Computed values

ordered Si0.5Ge0.5 (space group #51) by DFT-PBEsol => wavenumber of the lowest-lying optical phonon at the Brillouin zone centre (negative if imaginary) 94.26 cm⁻¹, average linear thermal expansion coefficient at room temperature 4.001 ppm/°C, Gruneisen gamma at room temperature 0.579, constant-pressure heat capacity at room temperature 21.61 J/(mol K), S(298.15 K) 25.76 J/(mol K)